Simulation summary

CaGa$_2$As$_2$O$_7$ (R32, rhombohedral) by r2SCAN -> isochoric molar heat capacity at 50 K 49 J/(mol K), isochoric molar heat capacity at 100 K 112 J/(mol K), isochoric molar heat capacity at 200 K 186 J/(mol K), isochoric molar heat capacity at 298 K 228 J/(mol K), isochoric molar heat capacity at 600 K 276 J/(mol K), isochoric molar heat capacity at 1000 K 290 J/(mol K)
Y2MgNi2 (P4/mbm) by r2SCAN -> energy above the convex hull 5 meV per atom, cohesive energy E$_c$ 4.17 eV atom⁻¹, DOS(E$_F$) 0.72 per eV per atom, γ$_{band}$ 8.50 mJ/(mol K²), volumetric mass density 5.25 g/cc
D022 niobium trialuminide (NbAl3) by PBEsol+DMFT -> electronic specific heat coefficient 1.676 mJ/(mol K²)
FeNi$_2$InN (P4/mmm, tetragonal) by r2SCAN -> energy above the convex hull 49 meV per atom, cohesive energy E$_c$ 4.35 eV atom⁻¹, DOS(E$_F$) 0.20 per eV per atom, γ$_{band}$ 2.40 mJ/(mol K²), volumetric mass density 8.70 g/cc
CaNi$_2$O$_4$ (P2/c, monoclinic) by r2SCAN+U -> S$_{vib}$(50 K) 4.2 J/(mol K), S$_{vib}$(100 K) 21.0 J/(mol K), S$_{vib}$(200 K) 70.0 J/(mol K), S$_{vib}$(298 K) 116.9 J/(mol K), S$_{vib}$(600 K) 221.2 J/(mol K), S$_{vib}$(1000 K) 305.9 J/(mol K)
Hf2Ni3Al5 (Cmc21) by PBEsol+DMFT at 600 K with a fixed double counting -> magnetic-ion share of the DMFT DOS at the gap edge where that share is smaller (0 if gapless or if a wide band sets the gap) 0.00 %, electronic heat capacity coefficient by DMFT 9.1 mJ/(mol K²)
HfMoZr$_4$N$_6$ (Pm, monoclinic), ε_[001] = -1.2%, uniaxial by PBEsol+DMFT -> electronic specific heat coefficient 9.41 mJ/(mol K²)
rhombohedral perovskite PrNiO$_3$ by PBEsol+DMFT -> electronic specific heat coefficient 12.955 mJ/(mol K²)
Hf$_4$InGeN$_2$ (P-6m2, hexagonal) by r2SCAN -> energy above the convex hull 90 meV per atom, cohesive energy E$_c$ 6.32 eV atom⁻¹, DOS(E$_F$) 0.36 per eV per atom, γ$_{band}$ 6.80 mJ/(mol K²), volumetric mass density 12.09 g/cc, formation enthalpy with spin-orbit coupling -1.160 eV atom⁻¹
LaCu2O4 (C2/c) by r2SCAN -> S$_{vib}$(50 K) 8.4 J/(mol K), S$_{vib}$(100 K) 35.0 J/(mol K), S$_{vib}$(200 K) 93.8 J/(mol K), S$_{vib}$(298 K) 144.2 J/(mol K), S$_{vib}$(600 K) 252.0 J/(mol K), S$_{vib}$(1000 K) 337.4 J/(mol K)
DyNiP (P6$_3$/mmc, hexagonal) by r2SCAN -> S$_{vib}$(50 K) 8.4 J/(mol K), S$_{vib}$(100 K) 30.0 J/(mol K), S$_{vib}$(200 K) 67.2 J/(mol K), S$_{vib}$(298 K) 93.6 J/(mol K), S$_{vib}$(600 K) 143.4 J/(mol K), S$_{vib}$(1000 K) 180.9 J/(mol K)
ordered CaS$_{0.25}$Se$_{0.75}$ (P4/mmm, tetragonal) by PET-OMAD-S (machine-learned potential) -> 298.15 K entropy 67.32 J/(mol K)
YTi$_2$N$_3$ (I4/mmm, tetragonal) by PBEsol+DMFT -> electronic specific heat coefficient 6.834 mJ/(mol K²)
Ta$_2$V$_3$B$_6$ (Cmmm, orthorhombic) by r2SCAN -> energy above the convex hull 51 meV per atom, cohesive energy E$_c$ 6.93 eV atom⁻¹, DOS(E$_F$) 0.33 per eV per atom, γ$_{band}$ 8.5 mJ/(mol K²), volumetric mass density 9.18 g/cc, formation enthalpy with spin-orbit coupling -0.831 eV atom⁻¹
C15 TaV$_2$ (Fd-3m, cubic), -1.6% (111) biaxial strain by PBEsol+DMFT -> electronic specific heat coefficient 13.950 mJ/(mol K²)
W$_2$CoB$_2$ (Immm, orthorhombic) by PET-OMAD-S (machine-learned potential) -> lowest zone-centre optic mode frequency (negative when imaginary) 171.7 cm⁻¹, average linear CTE at room temperature 5.687 ppm/°C, average Grüneisen parameter at room temperature 1.699, isobaric heat capacity at room temperature 98.70 J/(mol K), 298.15 K entropy 101.55 J/(mol K)